RhCa<sub>3</sub>Ba (Pmma) by DFT-r2SCAN -> nearest-neighbour Ca–Rh distance 2.78 angstrom, nearest-neighbour Ba–Ca distance 4.05 angstrom
Sr<sub>2</sub>OTe (P4/nmm) by r2SCAN+rVV10 -> shear modulus 21 GPa, Young's modulus 56 GPa